Calculations on BaAu2SiTe4 (I222) with HSE06 hybrid DFT yield a unit cell volume of 539.2 Å³ and a number of formula units Z of 2. With r²SCAN+rVV10, we obtain for C7H6Cl2N2O (P2_1/c) a unit cell volume of 810.0 Å³ and a number of atoms in the cell of 72. Calculations on PbCu2Mn2Fe2S7 (C2) with r2SCAN meta-GGA yield a unit cell volume (28 atoms) of 573.7 Å³. Calculations on rock-salt TiN (Fm-3m) with BLYP yield a unit cell volume (8 atoms) of 79.12 Å³ and a volume per atom of 9.890 Å³. With DFT (PBEsol), we obtain for SnSi4 (I-4m2) a unit cell volume (20 atoms) of 451.5 Å³ and a volume per atom of 22.57 Å³. With MACE-MPA-0+D3(BJ) (machine-learned potential), we obtain for TaOI3 (C2/m) a unit cell volume of 619.9 Å³, a number of atoms in the cell of 20 and a volume per atom of 30.99 Å³. With rev-vdW-DF2, we obtain for WHfTe4 (P3m1) a unit cell volume (6 atoms) of 165.5 Å³. Calculations on MnRh5Cu2 (I4/mmm) with r2SCAN meta-GGA yield a unit cell volume (16 atoms) of 211.6 Å³ and a volume per atom of 13.22 Å³. Calculations on KLaMo2O8 (C2/m) with r²SCAN+rVV10 yield a unit cell volume (48 atoms) of 677.3 Å³. With r2SCAN meta-GGA, we obtain for WNi4P16 (C2/c) a unit cell volume of 1217 Å³ and a number of atoms in the cell of 84. Calculations on AuHgSn8 (C222) with AM05 yield a unit cell volume of 518.2 Å³, a number of atoms in the cell of 20 and a volume per atom of 25.91 Å³. With r2SCAN meta-GGA, we obtain for NaCaPbNbO6 (F-43m) a unit cell volume (Z = 4) of 540.9 Å³ and a volume per atom of 13.52 Å³. With PET-OMat-S (machine-learned potential), we obtain for In4AlAs5 (I-4m2) a unit cell volume of 565.9 Å³, a number of atoms in the cell of 20 and a volume per atom of 28.30 Å³. With r²SCAN+rVV10, we obtain for C15H12S8 (P2_1/c) a unit cell volume (Z = 2) of 888.3 Å³ and a volume per atom of 12.69 Å³. Calculations on Cs2LuAgC6 (Imm2) with r2SCAN meta-GGA yield a unit cell volume of 623.8 Å³ and a number of formula units Z of 2. Calculations on MgCd2Se3 (Imm2) with r²SCAN+rVV10 yield a unit cell volume (Z = 2) of 330.7 Å³.